Calculated properties

## PdMoTi2 [No. 123]
MACE-MPA-0 (machine-learned potential) results
frequency of the lowest Γ-point optical mode (negative values denote imaginary frequencies): 123.6 cm-1

## Al3Ir2Mn [No. 123]
SevenNet-l3i5 (machine-learned potential) results
elastic tensor component C44: 88.82 GPa
polycrystalline Poisson's ratio ν (Hill average): 0.353
speed of sound (longitudinal, polycrystalline): 4.207 km/s
transverse acoustic velocity v_T in polycrystalline form: 2.006 km/s
elastic-constant Debye temperature T_D: 281.8 K

## VK2Cl6 [No. 71]
r2SCAN+U+rVV10 results
magnitude of C_Q(V): 12.1 MHz
V NQR frequency ν_NQR (highest line): 2.59 MHz

## Ru3RhAl4 [I4/mmm]
DFT-r2SCAN results
number of electrons in occupied 4d states per Ru atom: 7.6
E_F-referenced center of mass of the occupied Ru 4d partial DOS: -2.10 eV
number of electrons in occupied 4d states per Rh atom: 8.5
E_F-referenced center of mass of the occupied Rh 4d partial DOS: -2.74 eV
number of electrons in occupied 3p states per Al atom: 2.0
E_F-referenced center of mass of the occupied Al 3p partial DOS: -3.77 eV

## Au3Mg5 [No. 140]
DFT-r2SCAN results
PDOS(E_F) of gold 5d orbitals per eV per atom of Au: 0.021

## RbTbSe2 [R-3m]
r2SCAN+rVV10 results
formation enthalpy: -2.04 eV/atom

## CrIn2PbF8 [No. 2]
r2SCAN+U results
chromium site moment: 3.03 μ_B

## Zn5TeSe4 [I-4m2], holes
r2SCAN with spin–orbit coupling results
maximum PF/τ at 300 K with a Seebeck coefficient of at least 100 μV/K in magnitude: 4.8 ×10¹⁰ W/(m K² s)

## (11-20) Sn3GeTe4 surface [No. 160], outermost layer half a plane of Sn2Te2, subsurface SnGeTe2
r2SCAN+rVV10 results
outward relaxation of surface Sn atoms relative to the slab center: -0.25 Å
outward relaxation of surface Te atoms relative to the slab center: -0.29 Å

## PdOsTi2Sb2 [No. 122]
DFT-r2SCAN results
electron effective mass m_n* (density of states): 2.4 m_0
300 K effective density of conduction-band states N_C: 9.1e+19 cm⁻³
E_CB2 − E_CB1: 0.00 eV
hole effective mass m_h*: 0.98 m_0
hole DOS effective mass: 3.1 m_0
N_V (300 K): 1.4e+20 cm⁻³

## WB4 [P63/mmc]
DFT-r2SCAN results
formation enthalpy: -0.24 eV/atom

## C12H26N8O10Pt [P-1]
r2SCAN+rVV10 results
stiffness coefficient c44: 5.3 GPa
stiffness coefficient c55: 9.9 GPa
stiffness coefficient c66: 14.8 GPa
stiffness coefficient c14: 0.2 GPa
stiffness coefficient c15: 2.5 GPa
stiffness coefficient c16: -10.3 GPa

## HgCs2TeBr6 [No. 225]
r2SCAN+rVV10 results
interband part of Im ε(ω) at a photon energy of 0.5 eV: 28
interband part of Im ε(ω) at a photon energy of 0.75 eV: 22
interband part of Im ε(ω) at a photon energy of 1 eV: 20
interband part of Im ε(ω) at a photon energy of 1.25 eV: 20
interband part of Im ε(ω) at a photon energy of 1.5 eV: 16
interband part of Im ε(ω) at a photon energy of 2 eV: 2.5

## Ag3PoF7 [No. 8]
DFT-r2SCAN results
electron effective mass m_n* (density of states): 2.8 m_0
300 K effective density of conduction-band states N_C: 1.2e+20 cm⁻³
E_CB2 − E_CB1: 1.76 eV
hole effective mass m_h*: 9.3 m_0
hole DOS effective mass: 20 m_0
N_V (300 K): 2.3e+21 cm⁻³

## In2GaAlP4 [Pm], -3% uniaxial strain along [010]
DFT (LDA) results
frequency of the lowest Γ-point optical mode (negative values denote imaginary frequencies): 48.38 cm-1

## CuCsO2 [No. 63]
DFT-HSE06 results
high-frequency relative permittivity: 3.47
real part of the refractive index: 1.86
birefringence δ: 0.728
normal-incidence reflectivity from ε_∞: 0.091
optical polarizability: 9.46 Å³ per formula unit